r2SCAN gives Li3PuS4 in P2/c a net spin moment of 0.00 μ_B/atom.
r2SCAN gives Ag₂GaBS₄ in I4̄ a shear modulus G of 22 GPa and an E-modulus of 59 GPa.
r2SCAN with HSE06 band edges predicts that a Cl-on-F substitution (Cl_F) in lithium tetrafluoroaurate in C2/c (Wyckoff site 8f, x = 0.13, y = 0.34, z = 0.18, optimal growth conditions for forming this defect) has an energy of defect formation with the Fermi level at the gap centre of 0.97 eV.
r2SCAN gives ZnAl2S4 in Pm an electric field gradient Vzz at Zn of 3.84 ×10²¹ V/m², an asymmetry parameter of the electric field gradient at Zn of 0.44, a magnitude of CQ(Zn) of 11.3 MHz and a Zn NQR frequency ν_NQR (highest line) of 3.29 MHz.
HSE06 + SOC gives p-type carriers in MgCd₃O₄ in P4̄3m a S (300 K, doping 1e+18 cm⁻³) of 801 uV/K, a S (300 K, doping 1e+19 cm⁻³) of 603 uV/K, a S (300 K, doping 1e+20 cm⁻³) of 405 uV/K and a S (300 K, doping 1e+21 cm⁻³) of 211 uV/K.
r2SCAN+U gives CsGdCoO₃ in Cmcm an occupation n_3d per Co atom of 7.2, an occupied Co 3d band center relative to the valence band maximum of -3.37 eV, an occupation n_2p per O atom of 5.1 and an occupied O 2p band center relative to the valence band maximum of -2.67 eV.
r2SCAN+U+rVV10 gives trivanadium heptoxide in Pmmn (calculated at 600 K) a frequency at 50% cumulative lattice thermal conductivity for 100 nm grains of 92 cm^-1 and a frequency at 90% cumulative lattice thermal conductivity for 100 nm grains of 500 cm^-1.
revPBE0 predicts that KScBi2O6 in R3 has a calculated energy gap of 1.95 eV.
r2SCAN gives a TiCo₂ contact on AlN(101̄0) an interface energy per unit area of 1.97 J m⁻².
r2SCAN predicts that MgPdInSn in P3m1 has a reflectance at 450 nm of 67 %, a reflectance at 550 nm of 70 %, a reflectance at 633 nm of 67 % and a reflectance at 650 nm of 66 %.
MACE-MPA-0 (machine-learned potential) gives La₃B₂C₂O₂ in C2/m an E_form of -1.46 eV/atom.
PET-OMat-S (machine-learned potential) predicts that Ca₃GeS₄ in Pmm2 (remark: without LO-TO splitting) has a maximum zone-center phonon frequency (no LO-TO splitting) of 268 cm^-1.
HSE06 predicts that AcCd2BiO6 in R3 (R3 order with 62% unlike pairs) has an energy measured from that of the R3 ordering with an unlike-pair fraction of 71% of -1.975 meV atom⁻¹.
PET-OMAD-S (machine-learned potential) predicts that ZnInSn in P4/nmm (remark: doubtful: the cell is unstable against strain in DFT) has a second-order elastic constant C11 of 48.93 GPa, a second-order elastic constant C12 of 50.07 GPa, a second-order elastic constant C13 of 43.52 GPa, a second-order elastic constant C33 of 69.74 GPa and a second-order elastic constant C44 of 4.97 GPa.
HISS predicts that Lu₂Ni₂Al in Immm has a volume per atom of 17.7 Å3/atom.
r2SCAN+rVV10 gives Sc₄BiSb₃ in I4/mmm a worst-axis ρ0λ of 54.3 ×10⁻¹⁶ Ω m².